Simulation summary

La-Ni-Al compound LaNiAl in P2$_1$/c, silicon replacing aluminum, 1 in 8; r2SCAN+SOC; electronic density of states near the Fermi level (within about 0.4 eV) 0.546 states/eV per atom